We ran r2SCAN+rVV10 on Ba3SeS2 (P-3m1) and found that its mean on site force constant (Ba) is 71 N/m, its mean on site force constant (Se) is 64 N/m and its mean on site force constant (S) is 59 N/m.
When orthorhombic Ba6TeS4 (Cmcm) (T/K = 300) is calculated with r2SCAN+rVV10, the median speed (heat carriers along the best direction) is 1.2 km/s and the median lifetime (heat carriers along the best direction) is 16 ps.